Calculated properties

DFT (r2SCAN) run on Al5S8 [F-43m, No. 216] finished: volume of the unit cell (Z = 4) = 967.7 Å³
PET-OMat-S (machine-learned potential) run on YNiPt4 [Cmmm, No. 65] finished: volume of the unit cell (12 atoms) = 208.1 Å³
r2SCAN+rVV10 run on SnPtS4 [Imma, No. 74] finished: volume of the unit cell (24 atoms) = 522.8 Å³, volume per atom = 21.78 Å³
DFT (r2SCAN) run on Y6RhAg5 [Cmmm] finished: volume of the unit cell (24 atoms) = 555.4 Å³, volume per atom = 23.14 Å³
DFT (r2SCAN) run on Ca2Pt2Cu [Immm, No. 71] finished: volume of the unit cell (Z = 2) = 203.0 Å³
r2SCAN+D3 run on hcp Cd [P63/mmc] finished: volume of the unit cell = 42.64 Å³, number of atoms in the cell = 2
DFT (r2SCAN) run on Sc2OsPd [Fm-3m] finished: volume of the unit cell (Z = 4) = 271.0 Å³
DFT (r2SCAN) run on orthorhombic epsilon-Ga2O3 finished: volume of the unit cell = 406.0 Å³, number of atoms in the cell = 40
HSEsol+SOC run on ZrNb2C2 [Immm, No. 71] finished: volume of the unit cell = 137.2 Å³, number of formula units Z = 2
DFT (r2SCAN) run on Ba4Sr3 [P6/mmm, No. 191] finished: volume of the unit cell = 459.8 Å³, number of atoms in the cell = 7
HISS run on V2Te3 [R-3, No. 148] (remark: not the ground state; doubtful) finished: volume of the unit cell (hexagonal axes) = 790.3 Å³, number of atoms in the cell = 30, volume per atom = 26.34 Å³
DFT (r2SCAN) run on BaP8 [P-1, No. 2] finished: volume of the unit cell = 405.5 Å³, number of atoms in the cell = 18